When C7 Nb1 Ta6 [Immm] (+2% (010) biaxial strain) is calculated with LDA, the computed band gap is 0.00 eV.